Simulation summary

Fe$_2$As in P4/nmm, tetragonal by PBEsol, at 300 K with vibrations, on the crystal relaxed again in that → cell volume 73.98 Å³, number of atoms in the cell 6
CaPd$_3$P in Aea2, orthorhombic by r²SCAN → cell volume (Z = 8) 713.2 Å³
TlNbO$_4$ in P2/c, monoclinic by r²SCAN+rVV10 → cell volume 152.3 Å³, number of formula units Z 2
SnMgSSe in P$\bar{4}$m2, tetragonal by GGA-PBEsol → cell volume 234.7 Å³, number of formula units Z 2
monoclinic CaC$_2$-III by r²SCAN+rVV10 → cell volume 191.5 Å³, number of atoms in the cell 12
HfTiMoPt in I4/mmm by GGA-PBEsol → cell volume (Z = 4) 263.8 Å³, volume per atom 16.49 Å³
NaLiBe2Sb2 in C2/m by PET-OMat-S (machine-learned potential) → cell volume 240.5 Å³, number of formula units Z 2
Li$_8$SnO$_6$ in P6$_3$cm, hexagonal by r²SCAN → cell volume 294.6 Å³, number of atoms in the cell 30
Zr$_2$N in P4$_2$/mnm, tetragonal by GGA-PBEsol → cell volume 94.48 Å³, number of formula units Z 2
WPtGe in P4/nmm, tetragonal by GGA-PBEsol → cell volume (6 atoms) 95.44 Å³
CsCrP2Se7 in C2 by PET-OMat-S (machine-learned potential) → cell volume 703.5 Å³, number of formula units Z 2
Pb$_3$SnSeS$_3$ in Cm, monoclinic by GGA-PBEsol → cell volume (Z = 2) 413.2 Å³